{"compound": "β-Al0.75Ga1.25O3/β-Ga2O3 on β-Ga2O3(001)", "method": "a dielectric-dependent hybrid with spin–orbit coupling", "remark": "this method failed a lab check: barrier for holes", "barrier height for holes going from β-Al0.75Ga1.25O3 to β-Ga2O3 [eV]": -0.0398}
{"compound": "SrTiO3/KTa0.5Sb0.5O3 interface, strained to SrTiO3 (001)", "method": "a dielectric-dependent hybrid with spin–orbit coupling", "barrier height for holes going from SrTiO3 to KTa0.5Sb0.5O3 [eV]": 0.915, "calculated band gap of SrTiO3 [eV]": 3.447, "calculated band gap of KTa0.5Sb0.5O3 [eV]": 5.484}
{"compound": "β-Al1.5In0.25Ga0.25O3/β-AlIn0.5Ga0.5O3 interface, strained to β-Ga2O3 (001)", "method": "a dielectric-dependent hybrid with spin–orbit coupling", "remark": "this method failed a lab check: barrier for holes", "barrier height for holes going from β-Al1.5In0.25Ga0.25O3 to β-AlIn0.5Ga0.5O3 [eV]": -0.355}
{"compound": "Ba0.5Pb0.5TiO3/KNbO3 interface, strained to KNbO3 (001)", "method": "a dielectric-dependent hybrid with spin–orbit coupling", "barrier height for holes going from Ba0.5Pb0.5TiO3 to KNbO3 [eV]": 0.678, "calculated band gap of Ba0.5Pb0.5TiO3 [eV]": 2.592, "calculated band gap of KNbO3 [eV]": 2.889}
{"compound": "GaAs/GaP0.6875Sb0.3125 interface, strained to GaAs (001)", "method": "HSE06 with spin–orbit coupling", "barrier height for holes going from GaAs to GaP0.6875Sb0.3125 [eV]": -0.169, "calculated band gap of GaAs [eV]": 1.304, "calculated band gap of GaP0.6875Sb0.3125 [eV]": 1.456}
{"compound": "β-AlGaO3/β-Al0.5Ga1.5O3 interface, strained to β-Al0.5Ga1.5O3 (−201)", "method": "a dielectric-dependent hybrid with spin–orbit coupling", "remark": "this method failed a lab check: barrier for holes", "barrier height for holes going from β-AlGaO3 to β-Al0.5Ga1.5O3 [eV]": -0.166}
{"compound": "Al0.5625Ga0.4375N/Al0.4375Ga0.5625N interface, strained to GaN (0001)", "method": "HSE06 with spin–orbit coupling", "remark": "this method failed a lab check: barrier for holes", "barrier height for holes going from Al0.5625Ga0.4375N to Al0.4375Ga0.5625N [eV]": -0.050}
{"compound": "Sr0.5Ca0.5TiO3/NaSbO3 on NaSbO3(001)", "method": "a dielectric-dependent hybrid with spin–orbit coupling", "barrier height for holes going from Sr0.5Ca0.5TiO3 to NaSbO3 [eV]": 1.212, "calculated band gap of Sr0.5Ca0.5TiO3 [eV]": 3.657, "calculated band gap of NaSbO3 [eV]": 3.815}